Crystal	Symmetry	Theory	ħω_p [eV]	Root-mean-square Fermi velocity [×10⁶ m/s]	N(E_F) for both spins [per eV per atom]	Electron-phonon coupling parameter λ_ep	Transport electron-phonon coupling constant	Phonon energy ħω where cumulative λ_tr(ω) reaches λ_tr/2 [meV]
NdCuAl3	No. 107	r2SCAN	4.6	0.80	0.24	0.21	0.22	16